DFT results

SCAN run on InBPSb (P3m1, no. 156) finished: cell volume V (Z = 1) = 86.20 Å³
hybrid DFT (HSE06) run on Ni₄Cu₅Sn₃ (P3m1, no. 156) finished: cell volume V (Z = 1) = 161.4 Å³, volume per atom = 13.45 Å³
r2SCAN+rVV10 run on BaHgSnSe₄ (Ama2, no. 40) finished: unit-cell volume = 877.5 Å³, number of atoms in the cell = 28
PET-OMat-S (machine-learned potential) run on rock-salt SnSe (Fm-3m) finished: unit cell volume = 222.2 Å³, number of formula units Z = 4
HSE06+D3 run on Sm(OH)₃ (P6₃/m, no. 176) finished: cell volume (Z = 2) = 124.6 Å³, volume per atom = 8.900 Å³
DFT (r2SCAN) run on Mg₂CuPt₃Zn₆ (Imm2, no. 44) finished: cell volume (Z = 2) = 378.9 Å³, volume per atom = 15.79 Å³
PET-OMAD-S (machine-learned potential) run on CaSr3S4 (P4/mmm) finished: unit cell volume (8 atoms) = 204.8 Å³
DFT (PBEsol) run on Co₂NiSi₆ (P-3m1, no. 164) finished: cell volume V (9 atoms) = 113.4 Å³, volume per atom = 12.60 Å³
DFT (r2SCAN) run on YSc₂N₃ (C2/m, no. 12) finished: unit cell volume = 301.9 Å³, number of formula units Z = 4, volume per atom = 12.58 Å³
DFT (PBEsol) run on Cd₃Pt₄Zn (I4/mmm, no. 139) finished: unit-cell volume (16 atoms) = 255.9 Å³
DFT (PBEsol) run on KFeHf₂O₆ (Amm2, no. 38) finished: volume of the conventional unit cell (Z = 2) = 271.3 Å³, volume per atom = 13.56 Å³
r2SCAN+rVV10 run on NiNb₂Se₆ (C2/m, no. 12) finished: cell volume (18 atoms) = 392.1 Å³, volume per atom = 21.78 Å³
DFT (r2SCAN) run on CaMg₃Pt₂ (C2/m, no. 12) finished: conventional cell volume = 742.3 Å³, number of formula units Z = 6
DFT (PBE) run on KDyPt4 (F-43m) finished: volume of the unit cell (24 atoms) = 463.7 Å³
hybrid DFT (HSE06) run on Nb₆FeSb₂ (P-62m, no. 189) finished: unit cell volume (9 atoms) = 160.7 Å³
MACE-MPA-0+D3(BJ) (machine-learned potential) run on tin monoxide (Pmn2₁, no. 31) finished: unit cell volume = 75.78 Å³, number of formula units Z = 2
r2SCAN+rVV10 run on SrRhAl₄ (Pmma, no. 51) finished: cell volume V (12 atoms) = 235.0 Å³
DFT (r2SCAN) run on rock-salt lead telluride finished: volume of the unit cell = 279.2 Å³, number of formula units Z = 4, volume per atom = 34.90 Å³
DFT (PBEsol) run on zirconium titanate (C2/m, no. 12) finished: conventional cell volume (24 atoms) = 304.8 Å³
DFT (PBE) run on NiAuSn₈ (C222, no. 21) finished: volume of the conventional unit cell (20 atoms) = 505.1 Å³, volume per atom = 25.26 Å³
r2SCAN+rVV10 run on BiIn3Te6 (R-3m) finished: unit cell volume (hexagonal axes, 60 atoms) = 1909 Å³
SevenNet-l3i5 (machine-learned potential) run on Pb₂Zr₃O₈ (C2/m, no. 12) finished: volume of the unit cell = 428.5 Å³, number of formula units Z = 2
DFT (r2SCAN) run on CaCo2B2 (Fddd) finished: volume of the unit cell (Z = 8) = 477.2 Å³
PET-MAD-S 1.6 (machine-learned potential) run on La₃Ge₇ (Cmmm, no. 65) finished: unit cell volume = 467.2 Å³, number of atoms in the cell = 20, volume per atom = 23.36 Å³